Simulation summary

r²SCAN predicts that LaCePd6 (P4/mmm) has a maximum plasma energy ħω_p of 2.88 eV and a resistivity scaling figure of merit ρλ for the best axis of 25.9 ×10⁻¹⁶ Ω m².